First-principles data

With r²SCAN+rVV10, we obtain for the Au-In-Sn-Bi compound Au₂InSnBi (C2/m, monoclinic) a N(EF) of 0.39 per eV per atom.

Calculations on YZr₂As₃ (yttrium zirconium arsenide) (Immm, orthorhombic) with r2SCAN yield a N(EF) of 0.37 per eV per atom.